Computed values

formula & symmetry & system & method & mean lattice thermal conductivity at 300 K by the Boltzmann equation in a learned potential [W/(m K)] & lattice thermal conductivity in its best direction at 300 K by the Boltzmann equation in a learned potential [W/(m K)] & lattice thermal conductivity in its worst direction at 300 K by the Boltzmann equation in a learned potential [W/(m K)] & ratio of the best direction's lattice thermal conductivity to the worst's at 300 K by the Boltzmann equation in a learned potential & mean lattice thermal conductivity with one isotope of each element at 300 K by the Boltzmann equation in a learned potential [W/(m K)] & mean width of the phonons, as a share of their frequency, at 300 K by the Boltzmann equation in a learned potential [%] \\
\hline
As$_{8}$Ba$_{3}$Ce$_{3}$PaRb & R$\bar{3}$m & temperature: 300 & Boltzmann equation in PET-OMat, on a structure that the potential relaxed and DFT didn't & 3.61 & 4.41 & 3.21 & 1.37 & 3.63 & 0.94 \\
AsCu$_{2}$LiS$_{4}$ & I$\bar{4}$2m & temperature: 300 & Boltzmann equation in PET-MAD, on a structure that the potential relaxed and DFT didn't & 6.00 & 6.54 & 5.73 & 1.14 & 6.04 & 3.35 \\
I$_{2}$Pd$_{2}$Se & P4$_{1}$2$_{1}$2 & temperature: 300 & Boltzmann equation in PET-MAD, on a structure that the potential relaxed and DFT didn't & 0.49 & 0.52 & 0.43 & 1.22 & 0.50 & 4.52 \\
CaHfPt2Sb2 & P-4m2 & temperature: 300 & Boltzmann equation in PET-MAD, on a structure that the potential relaxed and DFT didn't & 3.41 & 3.55 & 3.14 & 1.13 & 3.46 & 1.08 \\
HfO$_{4}$Pb & Cmmm & temperature: 300 & Boltzmann equation in PET-MAD, on a structure that the potential relaxed and DFT didn't & 19.43 & 25.15 & 15.16 & 1.66 & 19.51 & 1.52 \\